According to r²SCAN, ThIr2Sn2 (P4/nmm) has a net moment of 0.00 μB/formula unit.

According to GGA-PBE, BaPbRu2O6 (I-42m) (remark: another spin order may be lower) has a net moment of 3.34 μB/formula unit.

According to optB86b-vdW, Ge2Se3 (P21/c) has a net moment of 0.00 μB/formula unit.

At the r²SCAN level, Mg2Nb5O9 (P4/mmm) shows a net moment of 0.00 μB/formula unit.

At the r²SCAN level, ScAl(BO3)2 (R-3) shows a net moment of 0.00 μB/formula unit.

According to GGA-PBE, Pd2Co3 (R-3m) (remark: another spin order may be lower) has a net moment of 6.03 μB/formula unit.

At the r²SCAN level, Ir2GeSi (P21/m) shows a net moment of 0.00 μB/formula unit.

According to r²SCAN+U+rVV10, Mn2Se2O7 (C2) has a net moment of 0.00 μB/formula unit.

According to r²SCAN+rVV10, BaIr2Ge2 (P21/c) has a net moment of 0.00 μB/formula unit.

According to LDA, TiV2S3Se3 (P3m1) (remark: another spin order may be lower) has a net moment of 1.18 μB/formula unit.

According to GGA-PBE, Sc6NiSi3 (Amm2) has a net moment of 0.00 μB/formula unit.

According to r²SCAN, GeRuO4 (I41md) has a net moment of 0.00 μB/formula unit.

At the HSEsol level, La12AgBiMg5Pt5O36 (P-1) shows a net moment of 0.00 μB/formula unit.

According to r²SCAN, CaNpF6 (Fm-3m) has a net moment of 3.00 μB/formula unit.

According to r²SCAN, C15 ZrFe2 (Fd-3m) has a net moment of 3.47 μB/formula unit.

At the r²SCAN level, Sr3Ni2O5 (Immm) (remark: other calculations of this phase find no net moment) shows a net moment of 0.78 μB/formula unit.

According to r²SCAN+U, AlMo(BO3)2 (R-3) has a net moment of 0.00 μB/formula unit.

According to GGA-PBEsol, ScMnGe (P-62m) (remark: other calculations of this phase find no net moment) has a net moment of 2.04 μB/formula unit.

According to r²SCAN+U, K2SrU2O7 (I4/mmm) has a net moment of 0.00 μB/formula unit.

At the r²SCAN+D4 level, PtI2 (P21/c) shows a net moment of 0.00 μB/formula unit.

According to r²SCAN, ScPt2Si (Cmcm) has a net moment of 0.00 μB/formula unit.

According to r²SCAN, Mg2Co2Nb2O9 (P-3c1) (remark: another spin order may be lower) has a net moment of 6.0 μB/formula unit.

At the r²SCAN level, Ta4Rh3 (P6/mmm) shows a net moment of 0.00 μB/formula unit.

According to r²SCAN, RbAlH4 (F-43m) has a net moment of 0.00 μB/formula unit.

According to GGA-PBEsol, L10 FePd has a net moment of 3.26 μB/formula unit.

At the r²SCAN level, LiLaIr2H6 (Fm-3m) shows a net moment of 0.00 μB/formula unit.

According to LDA, L12 Pd3Fe (Pm-3m) has a net moment of 4.28 μB/formula unit.

At the HSE level, Rb2PtO2 (Immm) shows a net moment of 0.00 μB/formula unit.

According to r²SCAN+U+rVV10, ZnV2Cl6 (C2/m) has a net moment of 0.00 μB/formula unit.

According to r²SCAN, NbPt (P4/mmm) has a net moment of 0.00 μB/formula unit.

According to r²SCAN+U, Ni2UO2(PO4)2 (C2/m) has a net moment of 0.00 μB/formula unit.

According to r²SCAN, K2NpO4(O2) (C2/m) has a net moment of 1.00 μB/formula unit.